Computed values

pyrochlore Nb2Ca2O7, silver dopant on a calcium site (Ag(Ca)), 1 in 8 by HSE06 (remark: doubtful) → calculated widest gap near the Fermi level 1.775 eV; vs experiment: undoped Nb2Ca2O7 (phase not stated): band gap = 4.3 eV (powder)
AlZnRh2Ca2 (Ibam, no. 72) by r2SCAN → unscreened plasma energy of free electrons 4.43 eV, least unscreened plasma energy over polarisations 2.94 eV, lowest plasmon 11.46 eV, plasmonic quality −ε1/ε2 at 633 nm 0.48, sunlight absorbed by an opaque piece 35 %, daylight through a 10 nm film 32 %